Computed values

We ran PBEsol+D3 on I4Br3F (Imm2) (remark: doubtful: it relaxed to a cell whose proportions differ from the given one's by over 8%) and found that its cell volume is 482.2 Å³ and its number of atoms in the cell is 16.
We ran r2SCAN on Cd3TeO6 (R-3) and found that its cell volume V (hexagonal axes) is 812.4 Å³ and its number of formula units Z is 6.
When SnCu2Au2Sb (I4mm) is calculated with HSE06, the unit cell volume is 222.3 Å³ and the number of atoms in the cell is 12.
When AgZr4 (I4/m) is calculated with EAM (force field) (remark: doubtful: it relaxed to a cell whose proportions differ from the given one's by over 8%), the conventional cell volume is 221.7 Å³ and the number of formula units Z is 2.
When ZnCuY3 (Cmcm) is calculated with r2SCAN, the volume of the conventional unit cell (20 atoms) is 482.2 Å³.
We ran r2SCAN on Ga2Rh2Sr (Fddd) and found that its unit cell volume is 814.2 Å³ and its number of formula units Z is 8.
When ZrBa2GeO6 (Fm-3m) is calculated with PET-OMAD-S (machine-learned potential), the cell volume (40 atoms) is 523.7 Å³.
We ran SCAN on HgMgS2 (I-42d) and found that its unit cell volume is 383.1 Å³ and its number of atoms in the cell is 16.
We ran PBE on ZnCr5As3 (P-3c1) and found that its volume of the unit cell is 246.4 Å³ and its number of formula units Z is 2.
We ran LDA on CoIrSi (P4/nmm) and found that its conventional cell volume (6 atoms) is 71.34 Å³.
We ran PBEsol on C14 YOs2 (P63/mmc) and found that its unit cell volume is 210.2 Å³ and its number of formula units Z is 4.
We ran PBE on ZnCdMg2Se4 (Cm) and found that its unit cell volume (16 atoms) is 428.1 Å³ and its volume per atom is 26.75 Å³.